Calculated properties

Crystal  Symmetry  Case  Method  Result
MnScCl5  C2/c, monoclinic  -  r²SCAN+U+rVV10  average volume per atom 26.4 Å^3/atom
V3Co5  Cmmm, orthorhombic  -  r²SCAN  interband ε_2 averaged over 800–2500 nm 41
α-CdCrO4  -  electron transport  r²SCAN+SOC  Seebeck coefficient at 900 K and a carrier concentration of 1e+18 cm⁻³ -816 μV K⁻¹; Seebeck coefficient at 900 K and a carrier concentration of 1e+19 cm⁻³ -617 μV K⁻¹; Seebeck coefficient at 900 K and a carrier concentration of 1e+20 cm⁻³ -419 μV K⁻¹; Seebeck coefficient at 900 K and a carrier concentration of 1e+21 cm⁻³ -227 μV K⁻¹
CdAl4O7  C2/c, monoclinic  temp. 600 K  r²SCAN  cubic-to-harmonic force ratio in percent at classical thermal displacements 20; Γ_4ph as a percentage of Γ_total for heat-carrying phonons 10; percentage contribution of tunneling to thermal conductivity 20